{"formula": "SrLu₅Al₅SiO₁₈", "sg": "P2₁", "xc": "r2SCAN", "cell volume [Å³]": 597.0, "number of formula units Z": 2}
{"formula": "Sn2AsBr", "sg": "Amm2", "xc": "r²SCAN+rVV10", "unit cell volume [Å³]": 218.8, "number of formula units Z": 2}
{"formula": "Ba2Ag2In", "sg": "Immm", "xc": "PBEsol", "unit cell volume (10 atoms) [Å³]": 298.6}
{"formula": "Mn₂AuZn", "sg": "Fm3̄m", "xc": "r2SCAN", "unit-cell volume [Å³]": 247.5, "number of formula units Z": 4}
{"formula": "HoScHg", "sg": "Pnma", "xc": "PBEsol", "unit cell volume (12 atoms) [Å³]": 286.7}
{"formula": "Ta₃ReTc₂", "sg": "Cmmm", "xc": "r2SCAN", "unit cell volume [Å³]": 192.4, "number of atoms in the cell": 12}
{"formula": "Sn₃GeSi₆", "sg": "R3m", "xc": "HSEsol", "volume of the unit cell (hexagonal axes) [Å³]": 719.0, "number of formula units Z": 3}
{"formula": "NiPtCu₈", "sg": "P4/m", "xc": "PET-MAD-S 1.6 (machine-learned potential)", "unit cell volume [Å³]": 118.1, "number of atoms in the cell": 10}
{"formula": "In₂TeO", "sg": "Ima2", "xc": "r2SCAN", "volume of the conventional unit cell (Z = 4) [Å³]": 480.9}
{"formula": "B2 nickel monoaluminide", "xc": "PBEsol", "unit cell volume (Z = 1) [Å³]": 23.43}
{"formula": "BiAl₂Se₅", "sg": "P1̄", "xc": "r²SCAN+rVV10", "unit cell volume (Z = 2) [Å³]": 455.4}
{"formula": "CaY₂ThTe₆", "sg": "P3̄1m", "xc": "r²SCAN+rVV10", "volume of the conventional unit cell (20 atoms) [Å³]": 721.4, "volume per atom [Å³]": 36.07}
{"formula": "Tl₂CdSiTe₄", "sg": "I4̄2m", "xc": "r²SCAN+rVV10", "conventional cell volume [Å³]": 503.7, "number of atoms in the cell": 16}
{"formula": "HfZrTi₂Te₈", "sg": "P2/m", "xc": "PBE+D3(BJ)", "unit cell volume [Å³]": 320.5, "number of formula units Z": 1}
{"formula": "As₂O₂Se", "sg": "I4/mmm", "xc": "PBEsol", "unit cell volume [Å³]": 139.4, "number of atoms in the cell": 10}
{"formula": "Sc₂YN₃", "sg": "I4/mmm", "xc": "LDA", "cell volume [Å³]": 144.4, "number of formula units Z": 2}